Computed values

Crystal  Symmetry  Functional  Result
Ag2FeCrSe4  R3m  r2SCAN  unit-cell volume (hexagonal axes, 24 atoms) 511.7 Å³; volume per atom 21.32 Å³
Ga3Al5P7As  R3m  r2SCAN  unit-cell volume (hexagonal axes) 993.0 Å³; number of formula units Z 3; volume per atom 20.69 Å³
GdCr4O12  R3  r²SCAN+U  unit-cell volume (hexagonal axes) 813.4 Å³; number of atoms in the cell 51
rock-salt LaP  Fm-3m  rev-vdW-DF2  unit-cell volume 218.3 Å³; number of atoms in the cell 8
Tl2ZnF4  I4/mmm  PET-MAD-S 1.6 (machine-learned potential)  unit-cell volume 233.9 Å³; number of formula units Z 2
LiZn4Sb3  R-3m  PBE  unit-cell volume (hexagonal axes, Z = 3) 565.7 Å³
LaHfAu2Ga2  P-6m2  r2SCAN  unit-cell volume 125.7 Å³; number of atoms in the cell 6; volume per atom 20.95 Å³
CsRbAsBr5  Imm2  PBEsol  unit-cell volume (16 atoms) 592.8 Å³
Si2GeN4  P21/m  LAK  unit-cell volume 156.6 Å³; number of atoms in the cell 14
Mg2Cd2S2TeSe  Cmm2  PBEsol  unit-cell volume 428.1 Å³; number of atoms in the cell 16; volume per atom 26.76 Å³
Au2Cu2SnSb  R3m  r2SCAN  unit-cell volume (hexagonal axes) 360.9 Å³; number of atoms in the cell 18
TiTa3C4  Pm-3m  r2SCAN  unit-cell volume (8 atoms) 87.12 Å³
ScInHfS5  C2/c  r²SCAN+rVV10  unit-cell volume (Z = 8) 1460 Å³
Pb2SeTe  R-3m  PBE  unit-cell volume (hexagonal axes) 389.3 Å³; number of atoms in the cell 12; volume per atom 32.44 Å³
HfRu2N3  P-3m1  PBEsol  unit-cell volume 59.80 Å³; number of atoms in the cell 6
V2C  Pbcn  optB88-vdW  unit-cell volume 130.8 Å³; number of formula units Z 4; volume per atom 10.90 Å³
KPb2BiSe2S2  R-3m  r2SCAN  unit-cell volume (hexagonal axes) 694.3 Å³; number of formula units Z 3
Na2TaVS4  P-6m2  HSE06  unit-cell volume 134.4 Å³; number of atoms in the cell 8
PrYO2  R-3m  MACE-MPA-0 (machine-learned potential)  unit-cell volume (hexagonal axes) 250.1 Å³; number of formula units Z 3; volume per atom 20.84 Å³
MgCd3HgSeTe4  P1  PBEsol  unit-cell volume 327.5 Å³; number of formula units Z 1
Fe2CoPt3  P2/m  LDA  unit-cell volume (Z = 1) 77.39 Å³; volume per atom 12.90 Å³
TiBiFeRuO6  R3  PBEsol  unit-cell volume (hexagonal axes) 342.4 Å³; number of atoms in the cell 30
CdNbCu4  F-43m  HSE06  unit-cell volume 337.1 Å³; number of formula units Z 4; volume per atom 14.04 Å³
La2TeS2  P-3m1  r2SCAN  unit-cell volume (5 atoms) 152.7 Å³; volume per atom 30.54 Å³
Hf3AuCu2  P4/mmm  r²SCAN+SOC  unit-cell volume 104.9 Å³; number of atoms in the cell 6
VW  Pm-3m  PBEsol  unit-cell volume 28.37 Å³; number of atoms in the cell 2
B2 PdLi  -  r2SCAN  unit-cell volume (2 atoms) 25.93 Å³
Te2I  C2/m  PBEsol+D3  unit-cell volume 428.5 Å³; number of atoms in the cell 12; volume per atom 35.71 Å³
Na6PdPb2  R-3m  r2SCAN  unit-cell volume (hexagonal axes) 761.9 Å³; number of atoms in the cell 27
Mg2Ga2O5  R3m  r²SCAN+D3(BJ)  unit-cell volume (hexagonal axes) 290.8 Å³; number of atoms in the cell 27; volume per atom 10.77 Å³
BaN2  C2/c  PET-MAD-S 1.6 (machine-learned potential)  unit-cell volume (Z = 4) 217.9 Å³
Cu2CdGeS2Se2  C2  r2SCAN  unit-cell volume 341.8 Å³; number of formula units Z 2